Simulation summary

ensemble Monte Carlo (on r2SCAN's valleys corrected by HSE06) predicts that orthorhombic ZnMgS2 (space group Pna21) (bands: hse06, direction: fastest, kelvin: 300, field: 100, length: 50) has a maximum drift velocity of electrons of 1.82 10⁷ cm/s, a field at which electrons reach 90% of their maximum velocity of 86 kV/cm, a field at the electrons' peak velocity of 110 kV/cm, a fall of the electrons' velocity between the field of its maximum and twice that field of 38 %, a drift velocity of electrons at 100 kV/cm of 1.78 10⁷ cm/s and a mean energy of electrons at 100 kV/cm of 0.207 eV.
ensemble Monte Carlo (on r2SCAN's valleys corrected by HSE06) predicts that cubic Al4SbP3 (space group P-43m) has a maximum drift velocity of electrons of 1.641 10⁷ cm/s, a mean velocity of electrons over their first 50 nm at 100 kV/cm of 1.94 10⁷ cm/s and a drift velocity of electrons at 100 kV/cm of 1.59 10⁷ cm/s.